Simulation summary

Within r²SCAN, Au₈Sn₃ [C2/m] is found to have a width of hyperbolic range of 0.00 eV and a mean interband ε2 from 800 to 2500 nm of 55.
Within r²SCAN, Sn-119 Moessbauer spectrometry of Nb₁₄SnSb [Cmmm] is found to have an isomer shift against CaSnO3 or SnO2 (Sn) of 1.51 mm/s, a quadrupole splitting (Sn) of 0.45 mm/s, a field gradient Vzz (Sn) of -4.92 ×10²¹ V/m² and a field gradient's asymmetry (Sn) of 0.77.
NiPd3S4 [P42/m] was studied in r²SCAN shifted to the HSE06 gap, where its refractive index at long wavelengths equals 3.79, its electronic permittivity equals 14.4, its refractive index at 589 nm equals 4.68, its birefringence at long wavelengths equals 0.104, its birefringence at 589 nm equals 0.760 and its onset of direct absorption at 1 per μm equals 1.41 eV.
Rb₂SrPbCl₆ [P2₁/c] was studied in r²SCAN+rVV10 shifted to the HSE06 gap, where its refractive index at long wavelengths equals 1.72, its electronic permittivity equals 2.97, its refractive index at 589 nm equals 1.76, its birefringence at long wavelengths equals 0.008, its birefringence at 589 nm equals 0.008 and its Abbe number equals 31.
Within r²SCAN, ScCoNiZn [F-43m] is found to have a permittivity at 633 nm (ε1) of -4.6 and a permittivity at 633 nm (ε2) of 23.
Cs₂KI₃ [P-3m1] was studied in PBEsol, where its elastic Debye temperature equals 102.6 K.
Within r²SCAN, Y₂CoSi [Amm2] is found to have a mean Bader basin volume (Y) of 17.1 Å³, a mean Bader basin volume (Co) of 24.9 Å³ and a mean Bader basin volume (Si) of 27.5 Å³.
FrRbSeO₃ [P-3m1] was studied in HSE06, where its theoretical least direct gap equals 5.70 eV, its theoretical band gap with spin-orbit coupling equals 5.48 eV and its theoretical least direct gap with spin-orbit coupling equals 5.67 eV.
Within r²SCAN+rVV10, BaEuH₂I₂ [P4mm] is found to have a mean Bader charge (Ba) of 1.43 e, a mean Bader charge (Eu) of 1.47 e, a mean Bader charge (H) of -0.71 e and a mean Bader charge (I) of -0.75 e.
ScPd₅P [P4/mmm] was studied in r²SCAN (remark: metallic, and in good metals electrons carry most of the heat), where its electronic thermal conductivity by Wiedemann Franz at 300 K equals 37 W/(m K), its bulk over shear modulus equals 2.81, its longitudinal sound speed equals 5.18 km/s, its transverse sound speed equals 2.55 km/s, its mean sound speed equals 2.86 km/s, its Debye temperature equals 342 K and its minimum lattice thermal conductivity equals 0.93 W/(m K).
In0.5Al0.5P/In0.125Al0.375Ga0.5As on GaAs(110) was studied in HSE06 + SOC, where its hole barrier from the first layer into the second equals -0.629 eV, its theoretical first layer's gap equals 2.168 eV and its theoretical second layer's gap equals 1.700 eV.
Within r²SCAN with HSE06 band edges, an oxygen dopant on a fluorine site (O_F) in Ba₃NF₃ [P2₁/m] (2e site (0.01, 0.25, 0.11), in equilibrium with the decomposition products of the host) (remark: further charges may be stable) is found to have a formation energy with Fermi level at valence band top (charge -1) of 1.78 eV.
K₃DyV₂O₈ [P-3m1] was studied in HSE06 (remark: not the ground state; doubtful), where its theoretical widest gap near the Fermi level equals 4.552 eV.
Within HSE06 + SOC, free carriers (electrons) in ordered AlSb₀.₂₅As₀.₇₅ [P-43m] is found to have a Seebeck coefficient at 600 K (doping 1e+18 per cm³) of -388 μV/K, a Seebeck coefficient at 600 K (doping 1e+19 per cm³) of -201 μV/K and a Seebeck coefficient at 600 K (doping 1e+20 per cm³) of -70 μV/K.
Within HSE06, InGaAs2 [R3m] (on the lattice of InGaP2) is found to have a theoretical band gap of 1.11 eV. When Ga0.5In0.5As (alloy, F-43m) is measured, the band gap is 0.72 eV (polycrystal, 300 K, direct, n = 5e16 to 2.5e18 cm-3, photoconductivity).
Within r²SCAN, the 119Sn Mössbauer spectrum of Zn2SnSiP4 [I-4] is found to have an isomer shift against CaSnO3 or SnO2 (Sn) of 1.63 mm/s, a quadrupole splitting (Sn) of 0.11 mm/s, a field gradient Vzz (Sn) of -1.27 ×10²¹ V/m² and a field gradient's asymmetry (Sn) of 0.00.